According to DFT (r2SCAN), Ni5Pt (Cm) has an energy above hull of 77 meV/atom, a cohesive energy of 4.81 eV/atom, a states at Fermi level of 1.18 per eV per atom, an unenhanced Sommerfeld coefficient of 16.62 mJ/(mol K²), a density of 11.74 g/cm³ and a formation energy with spin-orbit coupling of 0.017 eV/atom.

At the PBEsol+DMFT level, Ta4VB6 (P2/m) shows an electronic heat capacity coefficient γ of 10.30 mJ/(mol K²).

According to r2SCAN+rVV10, ordered Hg<sub>0.75</sub>Cd<sub>0.25</sub>Se (Pmn2<sub>1</sub>, No. 31) has an isochoric heat capacity (50 K) of 25.8 J/(mol K), an isochoric heat capacity (100 K) of 39.4 J/(mol K), an isochoric heat capacity (200 K) of 46.8 J/(mol K), an isochoric heat capacity (298 K) of 48.4 J/(mol K), an isochoric heat capacity (600 K) of 49.6 J/(mol K) and an isochoric heat capacity (1000 K) of 49.8 J/(mol K).

At the DFT (r2SCAN) level, V2W2Mo3 (C2/m) shows an energy above hull of 26 meV/atom, a cohesive energy of 6.11 eV/atom, a states at Fermi level of 0.48 per eV per atom, an unenhanced Sommerfeld coefficient of 7.98 mJ/(mol K²), a density of 11.99 g/cm³ and a formation energy with spin-orbit coupling of -0.081 eV/atom.

At the DFT (r2SCAN) level, Pd<sub>6</sub>Ni<sub>2</sub>Mo (C2/m, No. 12) shows an energy above hull of 81 meV/atom, a cohesive energy of 4.39 eV/atom, a states at Fermi level of 1.03 per eV per atom, an unenhanced Sommerfeld coefficient of 21.78 mJ/(mol K²) and a density of 11.2 g/cm³.

At the r2SCAN, quasi-harmonic to first order, at constant pressure, with the electrons' part, if any level, beta-brass (ZnCu) shows a heat capacity at constant pressure at 300 K by r2SCAN of 49.8 J/(mol K). Measurements on ZnCu (Pm-3m) find a heat capacity of 49.2 J/(mol K) (298 K).

At the r2SCAN+rVV10 level, amorphous zirconium aluminum hafnium niobium oxide (Al/(Zr+Al+Hf+Nb) = 0.28, Hf/(Zr+Al+Hf+Nb) = 0.16, Nb/(Zr+Al+Hf+Nb) = 0.06) (remark: a learned potential made the glass) shows a vibrational entropy at 300 K of 2.10 k_B per atom and a zero-point energy of 74.1 meV/atom.

According to DFT (r2SCAN), amorphous Mo-Fe-P (40 at.% Fe and 6 at.% P, balance Mo) (remark: a learned potential made the glass; some cells are partly ordered) has a vibrational entropy at 300 K of 3.82 k_B per atom and a zero-point energy of 33.8 meV/atom.

At the a learned potential, harmonic, on a structure that the potential relaxed and DFT didn't level, Fe<sub>2</sub>SrNa<sub>2</sub>KP<sub>3</sub>O<sub>12</sub> (C2/c, No. 15) shows a ratio of the lowest phonon gap's upper edge to its lower (1 if there is no gap) by a learned potential of 1.24, a zero-point energy by a learned potential of 78.1 meV per atom and a vibrational entropy at 298 K by a learned potential of 439 J/(mol K).

At the DFT (r2SCAN) level, Rh<sub>3</sub>Ni<sub>2</sub>V<sub>3</sub> (Pmmm, No. 47) shows an energy above hull of 49 meV/atom, a cohesive energy of 5.27 eV/atom, a states at Fermi level of 0.75 per eV per atom, an unenhanced Sommerfeld coefficient of 14.16 mJ/(mol K²) and a density of 9.55 g/cm³.

At the DFT (r2SCAN) level, Cu<sub>7</sub>Si (Fm-3m, No. 225) shows a vibrational entropy (50 K) of 17.6 J/(mol K), a vibrational entropy (100 K) of 74.4 J/(mol K), a vibrational entropy (200 K) of 178.4 J/(mol K), a vibrational entropy (298 K) of 250.4 J/(mol K), a vibrational entropy (600 K) of 384.8 J/(mol K) and a vibrational entropy (1000 K) of 485.6 J/(mol K).

At the r2SCAN, harmonic, at constant volume level, NbS (P-6m2, No. 187) shows a harmonic heat capacity at 298 K by r2SCAN of 43.8 J/(mol K).

At the r2SCAN+rVV10 level, Fr3AuPo (P63/m) shows an energy above hull of 15 meV/atom, a states at Fermi level of 0.15 per eV per atom, an unenhanced Sommerfeld coefficient of 1.80 mJ/(mol K²), a density of 7.18 g/cm³ and a formation energy with spin-orbit coupling of -0.702 eV/atom.

At the DFT (r2SCAN) level, SnAu<sub>2</sub>Ag<sub>9</sub> (P4/mmm, No. 123) shows an energy above hull of 24 meV/atom, a cohesive energy of 3.02 eV/atom, a states at Fermi level of 0.28 per eV per atom, an unenhanced Sommerfeld coefficient of 7.8 mJ/(mol K²), a density of 11.52 g/cm³ and a formation energy with spin-orbit coupling of -0.019 eV/atom.

According to r2SCAN+U, NiCu<sub>2</sub>O<sub>4</sub> (C2/c, No. 15) has a vibrational entropy (50 K) of 5.6 J/(mol K), a vibrational entropy (100 K) of 26.6 J/(mol K), a vibrational entropy (200 K) of 77.7 J/(mol K), a vibrational entropy (298 K) of 124.6 J/(mol K), a vibrational entropy (600 K) of 228.2 J/(mol K) and a vibrational entropy (1000 K) of 312.9 J/(mol K).

At the DFT (r2SCAN) level, Cu<sub>9</sub>Al<sub>4</sub> with nickel occupying 8 out of 36 copper sites shows a volume change on forming from the elements of -4.76 %, a heat of formation of -0.298 eV/atom and an energy above competing phases of 0.034 eV/atom.